{"compound": "H2I4KTl", "space_group": "I422", "method": "MS1", "computed band gap [eV]": 3.48}
{"compound": "Bi2SSe2", "space_group": "Pnma", "system": "(001) surface, 17.3 Å film", "method": "HSE06 hybrid DFT", "computed band gap [eV]": 1.60}